Within DFT (PBEsol), Al2S3 [R-3c, No. 167] is found to have a volume of the conventional unit cell (hexagonal axes, Z = 6) of 512.2 Å³. CuAg3Hf2P4 [Cm, No. 8] was studied in DFT (PBEsol), where its cell volume equals 345.0 Å³, its number of atoms in the cell equals 20 and its volume per atom equals 17.25 Å³. Within r²SCAN+U, Ti3NbO8 [P2/m, No. 10] is found to have a volume of the unit cell of 129.7 Å³, a number of atoms in the cell of 12 and a volume per atom of 10.81 Å³. Within r²SCAN+D3, orthorhombic LaScO3 is found to have a unit cell volume of 264.0 Å³, a number of atoms in the cell of 20 and a volume per atom of 13.20 Å³. Within r²SCAN+rVV10, TlOCl [Pmmn] is found to have a unit cell volume of 125.3 Å³ and a number of formula units Z of 2. Within SOGGA11, Fe2Co3Ni [C2/m, No. 12] is found to have a cell volume of 142.6 Å³ and a number of formula units Z of 2. V6AuAl5 [Immm, No. 71] was studied in r2SCAN meta-GGA, where its unit cell volume equals 354.0 Å³, its number of atoms in the cell equals 24 and its volume per atom equals 14.75 Å³. Within HSE06 hybrid DFT, LaYCo2 [Amm2] is found to have a conventional cell volume (8 atoms) of 191.1 Å³. LiCuVO4 [Imma, No. 74] was studied in PBE+U, where its unit cell volume equals 301.0 Å³ and its number of formula units Z equals 4. Within PW91, PbTe [P63/mmc, No. 194] is found to have a unit cell volume (4 atoms) of 173.7 Å³ and a volume per atom of 43.42 Å³. Within PET-OMat-S (machine-learned potential), Pt2SiGe [Pmc21, No. 26] is found to have a conventional cell volume of 128.7 Å³ and a number of atoms in the cell of 8. Within AM05, KBaI2Br [P4/mmm, No. 123] is found to have a unit cell volume of 279.8 Å³, a number of atoms in the cell of 5 and a volume per atom of 55.97 Å³. Within r2SCAN meta-GGA, rutile-type CrO2 is found to have a unit cell volume (6 atoms) of 56.46 Å³. CdZn2S3 [Cc, No. 9] was studied in DFT (PBEsol), where its unit cell volume equals 500.9 Å³ and its number of atoms in the cell equals 24. Within r2SCAN meta-GGA, Ir2Al3 [I4/mmm, No. 139] is found to have a unit-cell volume of 138.9 Å³ and a number of atoms in the cell of 10. GdPdGa [Pnma, No. 62] was studied in DFT (PBE), where its unit cell volume (Z = 4) equals 244.1 Å³. YTaGe [P4/nmm, No. 129] was studied in r²SCAN+SOC, where its unit cell volume equals 126.4 Å³, its number of atoms in the cell equals 6 and its volume per atom equals 21.07 Å³. Within r2SCAN meta-GGA, NaCuS [P63/mmc, No. 194] is found to have a conventional cell volume of 106.0 Å³ and a number of formula units Z of 2. AuInSe2 [R-3m] was studied in r2SCAN meta-GGA, where its unit-cell volume (hexagonal axes) equals 330.9 Å³, its number of formula units Z equals 3 and its volume per atom equals 27.58 Å³. Within r2SCAN meta-GGA, Y2Mg2Fe [I4/mmm, No. 139] is found to have a conventional cell volume of 241.7 Å³ and a number of atoms in the cell of 10. Bi2WO6 [Aea2, No. 41] was studied in DFT-LDA, where its volume of the conventional unit cell equals 477.2 Å³ and its number of atoms in the cell equals 36. Within DFT-LDA, C26H8Br2F14N2O4 [P-1, No. 2] is found to have a unit-cell volume of 587.2 Å³ and a number of atoms in the cell of 56. Zr2Ni2InSb [P-4m2, No. 115] was studied in DFT (PBE), where its volume of the conventional unit cell equals 116.2 Å³ and its number of atoms in the cell equals 6. Cd2GeSiAs3P [P1] was studied in r2SCAN meta-GGA, where its unit-cell volume equals 191.0 Å³ and its number of formula units Z equals 1.